First-principles data

| Crystal | Symmetry | Method | Result |
|---|---|---|---|
| NbWC | P4/nmm | revPBE | volume of the unit cell 79.86 Å³; number of atoms in the cell 6; volume per atom 13.31 Å³ |
| Sb₂O₃ | C2/m | rev-vdW-DF2 | volume of the unit cell (10 atoms) 155.2 Å³ |